With r2SCAN, we obtain for Ag2GeHgS4 (space group I-42m) a specific heat c at T = 300 K of 0.300 J g⁻¹ K⁻¹. Calculations on O6RhSr3Y (space group R-3c) with r2SCAN yield a specific heat c at T = 300 K of 0.422 J g⁻¹ K⁻¹. Calculations on Ba3V2O3S4 (space group P63) with r2SCAN yield a specific heat c at T = 300 K of 0.382 J g⁻¹ K⁻¹. Calculations on AlGa3Sb4 (space group P-43m) with r²SCAN+rVV10 yield a specific heat c at T = 300 K of 0.261 J g⁻¹ K⁻¹.